Calculated properties

compound & symmetry & functional & Fröhlich polaron coupling constant for holes & average LO phonon energy [meV] \\
\hline
Ba$_{2}$NdSbO$_{6}$ & #148 & r2SCAN & 6.91 & 53 \\